r2SCAN gives Ta3W (Immm) a ρ_a(300 K) of 9.1 μΩ-cm, an electrical resistivity along the b axis at room temperature of 12 μΩ-cm and a c-axis resistivity at room temperature of 17 μΩ-cm.
PBEsol predicts that Cs2PdF6 (Fm-3m, cubic) (lattice fixed to that of Fr2PdF6) has an incompressibility of 12 GPa.
HSE06 gives CaScCu2Ge2 (P-3m1) a C33 of 90.51 GPa, a C44 of 37.76 GPa, a Poisson's ratio (Voigt–Reuss–Hill average) of 0.231, a longitudinal wave velocity of the polycrystalline aggregate of 5.085 km/s, an isotropic aggregate V_S of 3.009 km/s and a Debye temperature from elastic constants of 375.2 K.
r²SCAN+rVV10 predicts that Rb3MnSc2Se6 (C2/m, monoclinic) has a modulus of the scandium nuclear quadrupole coupling e²Qq/h of 10.2 MHz and a highest NQR transition frequency for Sc of 2.18 MHz.